Calculated properties

r2SCAN predicts that tin-119 Mössbauer spectra of orthorhombic La3Rh3Sn in Cmcm has an isomer shift against CaSnO3 or SnO2 (Sn) of 1.75 mm/s, a quadrupole splitting (Sn) of -0.44 mm/s, a field gradient Vzz (Sn) of 5.32 ×10²¹ V/m² and a field gradient's asymmetry (Sn) of 0.01.